Calculated properties

Q: What does r2SCAN0 give for Hf7ZrO16 in P1?
A: The magnetic moment is 0.00 μB per formula unit.

Q: What does PW91 give for L10 PtFe?
A: The magnetic moment is 0.00 μB per formula unit.

Q: What does PBE give for CoPS3 in C2/m (remark: in its own antiferromagnetic order)?
A: The magnetic moment is 0.00 μB per formula unit.

Q: What does r2SCAN give for HfTiSb in Pnma?
A: The magnetic moment is 0.00 μB per formula unit.

Task: estimate the r2SCAN result for MnNiGa in P-62m.
Answer: magnetic moment 3.97 μB per formula unit

Task: estimate the r2SCAN result for BaPbAl4O8 in Ama2.
Answer: magnetic moment 0.00 μB per formula unit

Task: estimate the rSCAN result for Rb2LiOs2O6 in R-3 (remark: another spin order may be lower).
Answer: magnetic moment 1.13 μB per formula unit

Q: What does HSE06 give for Li3TaO4 in P2/c?
A: The magnetic moment is 0.00 μB per formula unit.

Q: What does PBE+U give for SrCrB3O7 in Cmme (remark: another spin order may be lower)?
A: The magnetic moment is 3.0 μB per formula unit.

Task: estimate the r2SCAN result for ScC in Pnma.
Answer: magnetic moment 0.00 μB per formula unit

Task: estimate the r2SCAN result for HfTiF6 in Fm-3m.
Answer: magnetic moment 0.00 μB per formula unit

Q: What does r2SCAN give for NdO(OH) in P21 (remark: 4f moments left out)?
A: The magnetic moment is 0.00 μB per formula unit.